Computed values

La$_3$FeAl$_2$O$_9$ (space group P4/mmm) / SevenNet-0 (machine-learned potential) / cell volume V (15 atoms) 172.2 Å³
CsCr2P2 (space group I4/mmm) / r²SCAN / cell volume V 238.4 Å³ / number of formula units Z 2
Na$_3$Ni$_2$O$_5$ (space group P-1) / r2SCAN+U / cell volume V (20 atoms) 197.6 Å³ / volume per atom 9.880 Å³
CrO2H (space group Pa-3) / r2SCAN+rVV10 / cell volume V (Z = 4) 117.8 Å³ / volume per atom 7.360 Å³
barium carbonate (space group Pnma) / MACE-MPA-0+D3(BJ) (machine-learned potential) / cell volume V 310.7 Å³ / number of atoms in the cell 20
antiperovskite Sc$_3$TlC / rev-vdW-DF2 / cell volume V (5 atoms) 92.91 Å³
BaLaMnO$_4$ (space group P4/mmm) / r²SCAN / cell volume V 204.1 Å³ / number of formula units Z 2
InTa$_3$O$_9$ (space group C2/c) / HSE / cell volume V 1000 Å³ / number of atoms in the cell 52
anatase-type tin dioxide / SevenNet-l3i5 (machine-learned potential) / cell volume V (12 atoms) 170.5 Å³
MnPt3O6 (space group Cmmm) / GGA-PBEsol / cell volume V 225.0 Å³ / number of atoms in the cell 20 / volume per atom 11.25 Å³
In$_2$Al$_4$Sb$_3$As$_3$ (space group P3m1) / HSEsol / cell volume V (Z = 1) 325.6 Å³ / volume per atom 27.13 Å³
C$_{18}$H$_{17}$N$_3$ (space group P-1) / r2SCAN+rVV10 / cell volume V (Z = 2) 708.3 Å³
IrSF (space group P3m1) / SCAN+rVV10 / cell volume V (3 atoms) 45.43 Å³
lanthanum scandate (space group P6$_3$/mmc) / MACE-MPA-0 (machine-learned potential) / cell volume V (10 atoms) 152.4 Å³ / volume per atom 15.24 Å³
InAl$_2$F$_9$ (space group P4/mmm) / GGA-PBE / cell volume V 173.2 Å³ / number of atoms in the cell 12
ordered Ta$_{0.5}$Nb$_{0.5}$C (space group Fd-3m) / r²SCAN / cell volume V (64 atoms) 715.5 Å³ / volume per atom 11.18 Å³
rock-salt potassium bromide / DFT-LDA / cell volume V 258.8 Å³ / number of formula units Z 4 / volume per atom 32.35 Å³
La$_2$MnCo$_{17}$Ge$_4$Si$_4$ (space group Fmmm) / r²SCAN / cell volume V 1445 Å³ / number of atoms in the cell 112
WMoRu$_3$Co$_3$ (space group Pm) / SevenNet-l3i5 (machine-learned potential) / cell volume V (8 atoms) 105.5 Å³
Bi$_2$S$_2$Te (space group Cm) / rev-vdW-DF2 / cell volume V 286.4 Å³ / number of formula units Z 2
B20 NiSi (space group P213) / AM05 / cell volume V 88.64 Å³ / number of atoms in the cell 8
CuMg2O2F (space group R-3m) / r²SCAN / cell volume V (hexagonal axes, Z = 3) 209.2 Å³ / volume per atom 11.62 Å³
InSeBr (space group P3m1) / r2SCAN+D3(BJ) / cell volume V 85.00 Å³ / number of atoms in the cell 3
In$_4$GaNSb$_4$ (space group Cm) / GGA-PBEsol / cell volume V (Z = 2) 567.6 Å³